ZrSnO4 (P2/c) | PBEsol | magnetic moment per formula unit 0.00 μB
LiBiTeSe (R3m) | r²SCAN+rVV10 | magnetic moment per formula unit 0.00 μB
NiMn2TiO6 (R3) | OFR2 | magnetic moment per formula unit 4.0 μB
ZrVAl (Amm2) | r²SCAN | magnetic moment per formula unit 0.00 μB
calcite-type scandium borate | r²SCANh | magnetic moment per formula unit 0.00 μB
Ti2Ag3 (P4/nmm) | r²SCAN | magnetic moment per formula unit 0.00 μB
Pr2BiO2 (I4/mmm) | HSE06 (remark: other calculations of this phase find no net moment) | magnetic moment per formula unit 4.06 μB
Na3Y2PuO6 (C2/m) | r²SCAN | magnetic moment per formula unit 0.00 μB
DyPd2Si (Pnma) | PBE (remark: 4f moments left out) | magnetic moment per formula unit 0.00 μB
BaAgSb (P63/mmc) | r²SCAN | magnetic moment per formula unit 0.00 μB
molybdenum dihydride (Fm-3m) | r²SCAN | magnetic moment per formula unit 0.00 μB
FeCo3 (C2/m) | PBEsol | magnetic moment per formula unit 7.54 μB
La2PoI2 (P-3m1) | rev-vdW-DF2 | magnetic moment per formula unit 0.00 μB
BaLa2Cr2TiO9 (Cmmm) | r²SCAN+U | magnetic moment per formula unit 0.00 μB
perovskite potassium vanadium trifluoride | PBE0 | magnetic moment per formula unit 0.00 μB
Sr3O2(O2) (Imm2) | r²SCAN | magnetic moment per formula unit 0.00 μB
Rb2UBr6 (Fm-3m) | PBEsol | magnetic moment per formula unit 2.00 μB
Sc6Zn5Ga (Cmmm) | r²SCAN | magnetic moment per formula unit 0.00 μB
Sc2FeCo (P4/mmm) | SCAN (remark: another spin order may be lower) | magnetic moment per formula unit 1.67 μB
Rb2CuSb (Cmcm) | PBE | magnetic moment per formula unit 0.00 μB
Cr3CoTe4Br4 (P1) | rVV10 (remark: another spin order may be lower) | magnetic moment per formula unit 9.0 μB
Ca2SnS4 (Pnma) | r²SCAN+rVV10 | magnetic moment per formula unit 0.00 μB
Cs2Ni3PdTe4 (C222) | r²SCAN (remark: the magnetic order is undecided) | magnetic moment per formula unit 3.11 μB
TaVN3 (Pnma) | r²SCAN | magnetic moment per formula unit 0.00 μB